First-principles data

At the DFT (PBEsol) level, SrCo5P2 [Immm] shows a density of states N(E) averaged over approximately E_F ± 0.4 eV of 1.166 states/eV per atom, a G_H of 92.16 GPa, an aggregate Young's modulus Y (VRH) of 232.4 GPa, a highest Γ-point phonon frequency of the simulation cell of 457.8 cm⁻¹, a ν (Hill average) of 0.261 and an aggregate compressional wave velocity V_P of 6.266 km/s.
According to DFT (r2SCAN), HgIr2O6 [#12] has a Néel temperature T_N of 305 K, a mean-field ordering temperature of 545 K, a θ_CW of 111 K, a total magnon bandwidth W_mag of 352 meV, a max. magnon speed of 52 km/s and a lowest spin-wave speed c_min of 16 km/s.
According to r²SCAN+rVV10, Ta2O5–HfO2–Al2O3 glass (39.1 mol% Ta2O5, 43.8 mol% HfO2, 17.2 mol% Al2O3) (remark: a learned potential made the glass) has a Cahill-Pohl lower limit to the thermal conductivity at 300 K of 0.90 W/m-K, a Cahill–Pohl κ_min(T → ∞) of 1.0 W/m-K, a longitudinal sound velocity of 4.71 km/s and a v_T of 2.54 km/s.
At the DFT (r2SCAN) level, ZrAg2 [P6/mmm] shows a mean atoms-in-molecules (AIM) charge on Zr of 1.22 e and a mean atoms-in-molecules (AIM) charge on Ag of -0.61 e.
At the hybrid DFT (HSE06) level, CsReO2Cl4 [#14] shows a theoretical smallest direct gap of 2.66 eV, a theoretical energy gap including spin-orbit interaction of 2.56 eV and a theoretical SOC-corrected minimum direct gap of 2.56 eV.
At the DFT (r2SCAN) level, CaCuGa5 [#123] shows a Re(ε) at 633 nm of -21 and an optical dielectric constant (imaginary part, 633 nm) of 32.
According to DFT (r2SCAN), Y3RhPt2In3 [#189] has a mean Y Bader volume of 15.4 Å3, a mean Rh Bader volume of 22.8 Å3, a mean Pt Bader volume of 29.3 Å3 and a mean In Bader volume of 22.0 Å3.
According to r²SCAN+U, KCo(SO4)2 [#12] has an oxygen 2p occupation number per atom of 4.9 and a barycentre of the filled part of the O 2p band referenced to the valence band edge E_v of -2.93 eV.
According to DFT (r2SCAN), La2Cd3Sn3 [#47] has an ε″ (interband, 3 eV) of 8.8 and an ε″ (interband, 5 eV) of 7.5.
According to DFT (PBEsol), RbKTl2In4Te4 [C2/m] has a volume of 32.7 Å³ per atom.
At the DFT (r2SCAN) level, Y5Al2O2 [#74] shows a magnetic moment per atom of 0.00 Bohr magnetons per atom.
According to DFT (r2SCAN), CaPdAuGa2 [#119] has a density of states at the Fermi level of 0.40 per eV per atom.
At the DFT (r2SCAN) level, Mn4Cu2Ga2N [#123] shows a size of the Ga NMR quadrupolar coupling C_Q of 12.5 MHz, a highest zero-field quadrupole resonance frequency of the Ga nuclei of 6.56 MHz, a N-site V_zz of -0.64 ×10²¹ V/m², a (V_xx − V_yy)/V_zz at the N site of 0.17, a size of the N NMR quadrupolar coupling C_Q of 0.317 MHz and a highest zero-field quadrupole resonance frequency of the N nuclei of 0.251 MHz.
According to GLLB-SC, GaAl2P3 [I-4m2] (+2.4% uniaxial strain along [001], other dimensions held) has a theoretical smallest direct gap of 3.022 eV.
According to DFT (r2SCAN), LaMnAsO6 [#149] has a maximum local magnetic moment of 2.48 μ_B, a magnetic polarization J of 0.00 T and a min(E_non-FM) − E_FM of -3 meV per magnetic atom.
At the DFT (r2SCAN) level, Au3In [P63/mmc] shows an ε″ (interband, 0.5 eV) of 25, an ε″ (interband, 0.75 eV) of 7.3, an ε″ (interband, 1 eV) of 3.2, an ε″ (interband, 1.25 eV) of 2.2, an ε″ (interband, 1.5 eV) of 2.4 and an ε″ (interband, 2 eV) of 10.
According to hybrid DFT (HSE06), BaSr2O3 [Immm] has a theoretical band gap of 3.92 eV.
According to hybrid DFT (HSE06), MgGe3S2Se2 [#166] (remark: doubtful) has an average electron effective mass of 0.27 m_e.
According to r²SCAN on a learned potential's paths, Ba migration by the vacancy mechanism in BaGeO3 [P212121] (charge: 2, path: the easiest) has a barrier height for migration of 1.01 eV.
At the PBEsol+SOC level, LaPt4In [#216] shows a maximum phonon energy of 28 meV.
At the r²SCAN+rVV10 with HSE06 band edges level, a substitutional vanadium impurity at the magnesium site in Mg3HgSe4 [#31] (site 4b at 0.25 0.33 0.5, in the growth that favours it most) shows a defect formation energy at the valence band maximum (q = +3) of -0.86 eV, a defect formation energy at the valence band maximum (q = +2) of -0.87 eV, a defect formation energy at the valence band maximum (q = +1) of -0.49 eV, a defect formation energy at the valence band maximum (q = 0) of 1.36 eV, a defect formation energy at the valence band maximum (q = -1) of 4.46 eV and a defect formation energy at the valence band maximum (q = -2) of 6.56 eV.
At the DFT (r2SCAN) level, YPd5Al7 [#44] shows an unscreened Drude plasma energy of 3.18 eV, a lowest principal unscreened plasma frequency of 2.46 eV, a lowest plasmon energy ħω_pl of 15.52 eV, a plasmonic FOM (−Re ε/Im ε) at 633 nm of 0.39, a solar absorptance of an opaque sample of 38 % and a visible light transmittance of a 10 nm film of 31 %.
According to DFT (r2SCAN), Sc2TiNiIr2Al3 [#38] has a scandium 3d occupation number per atom of 1.9, a mean energy of the filled scandium 3d states measured from the Fermi level of -2.29 eV, a titanium 3d occupation number per atom of 2.8, a mean energy of the filled titanium 3d states measured from the Fermi level of -2.30 eV, a nickel 3d occupation number per atom of 8.9 and a mean energy of the filled nickel 3d states measured from the Fermi level of -2.24 eV.
According to r²SCAN+rVV10, ScHBr2 [#194] has a size of the H NMR quadrupolar coupling C_Q of 0.035 MHz, a highest zero-field quadrupole resonance frequency of the H nuclei of 0.026 MHz, a Br-site V_zz of 6.15 ×10²¹ V/m², a (V_xx − V_yy)/V_zz at the Br site of 0.00, a size of the Br NMR quadrupolar coupling C_Q of 45.9 MHz and a highest zero-field quadrupole resonance frequency of the Br nuclei of 23.0 MHz.